DFT results

A (0001)-oriented surface of rhombohedral SrCdSnGeO6 in R3 was studied in r2SCAN meta-GGA, where its surface energy equals 0.7 J/m2.

Within r2SCAN+rVV10 with HSE06 band edges, SrNb2O6(011) deposited on Bi2Te2S(0001) is found to have a valence offset (film less substrate) of -1.37 eV and a conduction offset (film less substrate) of 2.90 eV.